DFT results

At the hybrid DFT (HSE06) level, ordered In0.6Ga0.4N in Imm2 shows a calculated largest E_g near the Fermi energy of 1.187 eV and a calculated energy separation between the highest filled and lowest empty states of 1.187 eV.

According to DFT (r2SCAN), Y2AgSi2 in P4/mbm has a V_zz at the Y nucleus of 4.78 ×10²¹ V/m², a quadrupole asymmetry parameter for yttrium of 0.84, a V_zz at the Ag nucleus of 0.25 ×10²¹ V/m², a quadrupole asymmetry parameter for silver of 0.00, a V_zz at the Si nucleus of -3.85 ×10²¹ V/m² and a quadrupole asymmetry parameter for silicon of 0.28.

At the DFT (r2SCAN) level, YCoGe2 in Cmcm shows a G of 45 GPa and a modulus of elasticity in tension of 120 GPa.

According to DFT (r2SCAN), Bi2Ta3S6 in P63/mcm has a B_0 of 76 GPa.

At the DFT (r2SCAN) level, K2SrCu(NO2)6 (1 0 0) in Fmmm (terminated by N over K2O4 and, on the other side, terminated by 2 O over SrCuN4O4) shows an averaged surface energy E_surf of 0.26 J/m^2 and an average of the principal surface stresses (mean of both faces, tension positive) of 0.8 N/m.

According to DFT (r2SCAN), CaCo2B2 in Fddd has a density of states at the Fermi level of 0.20 per eV per atom.

At the DFT (r2SCAN) level, LaIn2Ge in P4mm shows a ħω_ph at 50% of cumulative ρ(77 K) of 11 meV.

At the PET-OMAD-S (machine-learned potential) level, Cu2InAlO4 in C2/m (remark: without LO-TO splitting) shows a highest Γ-point phonon frequency of 696 cm⁻¹.